First-principles data

compound; space group; functional; result
BaFe3(PO4)3; Imma; r2SCAN+U; "volume of the unit cell 950.0 Å³; number of formula units Z 4"
NaLiAgBi; F-43m; LDA; "volume of the unit cell (16 atoms) 321.0 Å³; volume per atom 20.06 Å³"
TiVO3; R-3; r2SCAN+U; "volume of the unit cell (hexagonal axes) 314.7 Å³; number of atoms in the cell 30; volume per atom 10.49 Å³"
Tm4Mn4Sn7; I4/mmm; r2SCAN; volume of the unit cell (60 atoms) 1328 Å³
HfPd9Cu2; P4/mmm; r2SCAN; "volume of the unit cell 177.1 Å³; number of formula units Z 1; volume per atom 14.76 Å³"
AuSbSe; Pmn21; r2SCAN+rVV10; volume of the unit cell (6 atoms) 153.7 Å³
Cu2AsCl; P3m1; r2SCAN; "volume of the unit cell 68.37 Å³; number of atoms in the cell 4"
KNaSO4; P3m1; r2SCAN+rVV10; "volume of the unit cell (Z = 2) 188.6 Å³; volume per atom 13.47 Å³"
SnMoS4; Cm; PBE+D3(BJ); volume of the unit cell (Z = 2) 235.1 Å³
GdCu2I4Br; I4/m; r2SCAN+rVV10; volume of the unit cell (16 atoms) 518.6 Å³
Y5As3; P6_3/mcm; r2SCAN; volume of the unit cell (16 atoms) 383.2 Å³
WO3; P21/c; BEEF-vdW; volume of the unit cell (16 atoms) 226.0 Å³